{"formula": "RbNd2PTe2", "sg": "P-3m1, trigonal", "xc": "r2SCAN+rVV10", "remark": "4f moments left out", "total spin moment per formula unit [μB]": 0.00}
{"formula": "MnGa2GeO6", "sg": "P-6m2", "xc": "DFT-PBEsol", "remark": "another spin order may be lower", "magnetic moment per formula unit [μB]": 4.43}
{"formula": "ScPdSn", "sg": "Pnma, orthorhombic", "xc": "DFT-r2SCAN", "net magnetic moment per formula unit [μB]": 0.00}
{"formula": "Ca2FeNi3P4", "sg": "P-4m2, tetragonal", "xc": "DFT-PBEsol", "remark": "not the ground state", "net magnetic moment [μB/formula unit]": 1.47}
{"formula": "Hf2SnP", "sg": "P63/mmc", "xc": "DFT-r2SCAN", "total magnetic moment [μB per formula unit]": 0.00}
{"formula": "strontium zinc oxide", "sg": "Pnma, orthorhombic", "xc": "r2SCAN+rVV10", "magnetic moment [μB/formula unit]": 0.00}
{"formula": "Ca2LuTaN4", "sg": "P2/c", "xc": "DFT-HSE06", "total spin moment [μB/formula unit]": 0.00}
{"formula": "LiCuRuBr6", "sg": "R3, rhombohedral", "xc": "rev-vdW-DF2", "remark": "another spin order may be lower", "net magnetic moment per formula unit [μB]": 2.00}